| crystal | symmetry | case | theory | result |
|---|---|---|---|---|
| trigonal As₂CaLaPd₂ | P-3m1 | - | PBEsol | wavenumber of the lowest-lying optical phonon at the Brillouin zone centre (negative if imaginary) 56.14 cm^-1; ρ_ab (phonon-limited, 300 K) 14.89 μΩ cm; c-axis resistivity due to electron-phonon scattering at 300 K 378.9 μΩ cm; EPC constant λ 0.249; electron mean free path at 300 K 12.57 nm |
| orthorhombic CPbSi₄ | Imm2 | -3.6% uniaxial strain parallel to [010] | PBEsol | wavenumber of the lowest-lying optical phonon at the Brillouin zone centre (negative if imaginary) 58.22 cm^-1 |
| trigonal ordered Sn₀.₅Ge₀.₂₅Si₀.₂₅ | P3m1 | - | PET-MAD-S 1.6 (machine-learned potential) | wavenumber of the lowest-lying optical phonon at the Brillouin zone centre (negative if imaginary) 29.85 cm^-1 |
| CdHgZn2Te4 | Cm | - | HSE06 | wavenumber of the lowest-lying optical phonon at the Brillouin zone centre (negative if imaginary) 27.83 cm^-1 |
| tetragonal Ag₂Ti | P4/nmm | - | EAM (force field) | wavenumber of the lowest-lying optical phonon at the Brillouin zone centre (negative if imaginary) 58.60 cm^-1 |
| tetragonal MnTi₄ | I4/m | in the Ti₄Mo lattice | PBEsol | wavenumber of the lowest-lying optical phonon at the Brillouin zone centre (negative if imaginary) 49.43 cm^-1 |
| orthorhombic ordered TiPtSn₀.₇₅Si₀.₂₅ | Pmm2 | - | r2SCAN | wavenumber of the lowest-lying optical phonon at the Brillouin zone centre (negative if imaginary) 77.69 cm^-1; κ_l,avg (300 K) 13.30 W/(m K); average lattice thermal conductivity of the isotopically pure crystal at 300 K 13.52 W/(m K) |
| tetragonal CuTaTi | P4/nmm | - | HISS | wavenumber of the lowest-lying optical phonon at the Brillouin zone centre (negative if imaginary) 95.58 cm^-1 |
| Sc2NiAl | P4/mmm | on the lattice of Sc2NiIn | PBEsol | wavenumber of the lowest-lying optical phonon at the Brillouin zone centre (negative if imaginary) 123.8 cm^-1 |
| trigonal Se₆TaTiZr | P3m1 | +0.75% biaxial strain parallel to (0001) | r²SCAN+rVV10 | wavenumber of the lowest-lying optical phonon at the Brillouin zone centre (negative if imaginary) 21.41 cm^-1 |
| tetragonal Ni₂Si₂Zr | I4/mmm | - | HISS | wavenumber of the lowest-lying optical phonon at the Brillouin zone centre (negative if imaginary) 177.7 cm^-1 |
| cubic BaMgZn₂ | Fm-3m | - | PBEsol | wavenumber of the lowest-lying optical phonon at the Brillouin zone centre (negative if imaginary) 78.66 cm^-1; EPC constant λ 0.698; electron mean free path at 300 K 3.393 nm |